Calculated properties

RbCr5S8 [No. 12] / r²SCAN / vibrational contribution to the entropy at 50 K: 28 J/(mol K) / vibrational contribution to the entropy at 100 K: 95 J/(mol K) / vibrational contribution to the entropy at 200 K: 244 J/(mol K) / vibrational contribution to the entropy at 298 K: 360 J/(mol K) / vibrational contribution to the entropy at 600 K: 588 J/(mol K) / vibrational contribution to the entropy at 1000 K: 763 J/(mol K)
Ca6PdO8 [No. 225] / r²SCAN / vibrational contribution to the entropy at 50 K: 9 J/(mol K) / vibrational contribution to the entropy at 100 K: 51 J/(mol K) / vibrational contribution to the entropy at 200 K: 174 J/(mol K) / vibrational contribution to the entropy at 298 K: 284 J/(mol K) / vibrational contribution to the entropy at 600 K: 518 J/(mol K) / vibrational contribution to the entropy at 1000 K: 702 J/(mol K)
NiVO4 [No. 13], at 1.5 GPa / PBEsol+DMFT / Sommerfeld parameter γ: 30.942 mJ/(mol K²)
Ti4Cd2N [No. 227] / r2SCAN+rVV10, harmonic, at constant volume / isochoric heat capacity at 298 K from r2SCAN harmonic lattice dynamics: 156.1 J/(mol K)